We ran PET-OMat-S (machine-learned potential) on zinc blende cadmium(II) selenide (space group F-43m, no. 216) and found that its cell volume V is 239.2 Å³, its number of atoms in the cell is 8 and its volume per atom is 29.90 Å³.
When Zr3Se2S4 (space group P-1) is calculated with PET-OMAD-S+D3(BJ) (machine-learned potential), the volume of the conventional unit cell (9 atoms) is 191.2 Å³.